## La2NiZnO6 (R-3)
PBE results
volume of the conventional unit cell (hexagonal axes): 356.9 Å³
number of formula units Z: 3